- intermetallic ScMgGa (P63/mmc, hexagonal): DFT-r2SCAN (remark: metallic, and in good metals electrons carry most of the heat) B/G ratio 1.37, longitudinal sound velocity 5.91 km/s, shear wave velocity 3.60 km/s, Debye velocity 3.97 km/s, Debye characteristic temperature 439 K, minimum lattice thermal conductivity κ_min 1.0 W/m·K
- Sc2Pd2Ge (scandium palladium germanide) (C2/c, monoclinic): DFT-r2SCAN mean atomic volume 18 Å³ per atom
- COSe (R3m, rhombohedral), on the lattice of COS: PET-OMat-S+D3(BJ) (machine-learned potential) minimum optical phonon frequency ω_min at the Γ point (imaginary modes negative) 113.9 cm^-1
- CO3Tl2(201) surface (C2/m, monoclinic), Tl termination above O, from the bulk band edges: DFT-HSE06 surface electron affinity χ 2.3 eV
- amorphous HfO2, Re on Hf's site, mean over sites, Fermi level at the valence band's top, against hcp Re and hcp Hf: DFT-r2SCAN (remark: the same calculation in HSE06 failed its lab check; a learned potential made the glass) defect formation enthalpy in charge state +3 3.71 eV, defect formation enthalpy in charge state +2 4.53 eV, defect formation enthalpy in charge state +1 5.83 eV, defect formation enthalpy in charge state 0 8.04 eV, defect formation enthalpy in charge state -1 11.03 eV
- HfSe3 (hafnium selenide) (P21/m, monoclinic), two-dimensional structure, 3 layers: HSE06+D3 cleavage energy Ecl 0.3 J/m2
- Zr3Co2AuAl3 (P-62m): DFT-r2SCAN Néel point 461 K, mean-field transition temperature TMF 662 K, bandwidth of spin-wave excitations 363 meV, highest magnon speed 100 km/s
- C10H10N4O (Cc, monoclinic): r²SCAN+rVV10 E_hull 303 meV per atom, cohesive energy 4.90 eV/atom, ρ_calc 1.44 g cm⁻³
- intermetallic Zn3Ga4Al (R-3m, rhombohedral): DFT-r2SCAN lightness (L*) 95, CIE a* 0.00, b* (CIELAB color) -1, chroma C* 1
- BaMn3O12P3 (Imma, orthorhombic), at 600 K: r²SCAN+U median mean free path Λ of thermal energy carriers 11 nm, κ-weighted median phonon speed 2.7 km/s, median heat-carrier lifetime 3.3 ps
- Sr4La2AlInO2 (I4/mmm): DFT-PBEsol mean density of states in a window of roughly ±0.2 eV centred on EF 0.435 states/eV per atom, shear modulus (VRH average) 36.39 GPa, modulus of elasticity (Hill average) 88.72 GPa, c11 93.92 GPa, c12 25.70 GPa, c13 32.81 GPa
- intermetallic La3CuAl (C2/m, monoclinic): DFT-r2SCAN ε″ (interband, 0.5 eV) 81, ε″ (interband, 0.75 eV) 63, ε″ (interband, 1 eV) 47, ε″ (interband, 1.25 eV) 34, ε″ (interband, 1.5 eV) 29, ε″ (interband, 2 eV) 21